Compound & Space group & Theory & Result \\
\hline
GaPd$_{5}$P & P4/mmm & r2SCAN & unit cell volume (7 atoms) 103.2 Å³ \\
RbTlTe2 & I-4 & r2SCAN & volume of the unit cell (Z = 8) 1207 Å³ \\
Ru$_{2}$CaPbO$_{6}$ & I$\bar{4}$2m & MACE-MPA-0 (machine-learned potential) & volume of the conventional unit cell (Z = 2) 246.9 Å³ \\
Y3CuO5 & P21/m & r2SCAN & cell volume (72 atoms) 1030 Å³ \\
Cd$_{2}$CaCs$_{2}$Te$_{4}$ & C2/m & r2SCAN & unit cell volume (18 atoms) 701.3 Å³ \\
Ga$_{2}$Zn$_{2}$Mg$_{2}$Ca & R$\bar{3}$m & r2SCAN & cell volume (hexagonal axes, 21 atoms) 420.8 Å³ \\
Cd2SiS4 & I-4 & r²SCAN+rVV10 & cell volume V 317.1 Å³; number of formula units Z 2; volume per atom 22.65 Å³ \\
GaYAg$_{2}$GeO$_{6}$ & C2 & MACE-MPA-0 (machine-learned potential) & unit-cell volume (22 atoms) 326.4 Å³; volume per atom 14.84 Å³ \\
tetragonal SiS2 & I-42d & r2SCAN & unit cell volume (Z = 4) 268.1 Å³ \\
TbSmO$_{2}$Te & I4mm & r2SCAN & unit-cell volume (10 atoms) 198.8 Å³ \\
pyrite-type silicon diphosphide & - & PBEsol & unit cell volume 184.4 Å³; number of formula units Z 4; volume per atom 15.37 Å³ \\
Ag$_{2}$La & P6/mmm & PBEsol & unit cell volume (Z = 1) 70.21 Å³ \\
SnPdMg$_{5}$ & P4/mmm & HSE06 & conventional cell volume (Z = 1) 148.4 Å³; volume per atom 21.20 Å³ \\
DyVO4 & I41/amd & MACE-MPA-0 (machine-learned potential) & unit cell volume (24 atoms) 333.5 Å³ \\
KH2PO4 & P-1 & r2SCAN & unit cell volume (32 atoms) 388.5 Å³; volume per atom 12.14 Å³ \\
LaYAl2 & P4/mmm & r²SCAN+rVV10 & cell volume (4 atoms) 101.0 Å³ \\
YSnAs2 & P4/mmm & r²SCAN+rVV10 & volume of the conventional unit cell 97.56 Å³; number of formula units Z 1; volume per atom 24.39 Å³ \\
GaFeBi$_{2}$O$_{6}$ & P1 & r2SCAN & cell volume V (Z = 1) 133.2 Å³ \\
Cu$_{5}$Ta & P$\bar{6}$2m & r²SCAN+SOC & unit cell volume (Z = 1) 75.52 Å³ \\
In2Al6AsPSb6 & Cm & PET-OMat-S (machine-learned potential) & unit-cell volume 944.3 Å³; number of atoms in the cell 32; volume per atom 29.51 Å³ \\
Mn$_{2}$F$_{5}$ & C2/m & r²SCAN+U & cell volume V (28 atoms) 415.0 Å³ \\
WMoCo3Ru3 & P-6m2 & PET-OMAD-S (machine-learned potential) & unit cell volume 100.9 Å³; number of formula units Z 1 \\
InFeZnO$_{4}$ & P2$_{1}$/c & r²SCAN+U & cell volume (Z = 4) 332.4 Å³; volume per atom 11.87 Å³ \\
Sn$_{3}$MgGe$_{2}$Si$_{2}$N$_{8}$ & P1 & SevenNet-0 (machine-learned potential) & unit cell volume 214.5 Å³; number of atoms in the cell 16 \\
TiAuB & Cmcm & r²SCAN+SOC & unit cell volume (Z = 4) 150.5 Å³ \\
Nb2TiMo & F-43m & r2SCAN & unit-cell volume 270.8 Å³; number of formula units Z 4 \\
Ag2PbS2Te & Imm2 & PBEsol & cell volume V (12 atoms) 324.6 Å³ \\
Zr3CrSe6 & R-3 & PBEsol & volume of the unit cell (hexagonal axes, 30 atoms) 633.3 Å³; volume per atom 21.11 Å³ \\
Hg$_{2}$CdMgSe$_{4}$ & Pmm2 & PET-OMAD-S (machine-learned potential) & conventional cell volume (8 atoms) 223.4 Å³ \\
InAu$_{4}$Pd & C2/m & PBEsol & unit cell volume 204.8 Å³; number of formula units Z 2 \\
SrPbAlTaO6 & F-43m & SevenNet-l3i5 (machine-learned potential) & unit cell volume (40 atoms) 491.4 Å³ \\
tetragonal BaTiO3 & P4mm & PBEsol & cell volume 64.03 Å³; number of atoms in the cell 5 \\